DFT results

Calculations on the (10-10) surface of Na3PtAg2Sn3 (P-62m) with PET-MAD, on structures that it relaxed and DFT didn't (remark: on (10−10), next to Ag, Na and Sn) yield a H2 dissociation barrier starting from the gas-phase molecule, with energies and relaxed structures from a machine-learned interatomic potential of 0.60 eV and a H2 dissociation TS energy from a machine-learning potential on structures it optimized of 0.60 eV.